| Formula | Space group | Theory | Result |
|---|---|---|---|
| Mg2Y3Au3In | Amm2 | PBEsol | conventional cell volume (18 atoms) 397.0 Å³ |
| Ga$_4$TaNb$_3$O$_{16}$ | No. 121 | PBEsol | conventional cell volume 583.8 Å³; number of formula units Z 2; volume per atom 12.16 Å³ |
| YbAu$_3$B$_2$ | No. 191 | r²SCAN | conventional cell volume (Z = 1) 92.00 Å³ |
| TiNi$_6$Si | No. 123 | BLYP | conventional cell volume 94.38 Å³; number of formula units Z 1; volume per atom 11.80 Å³ |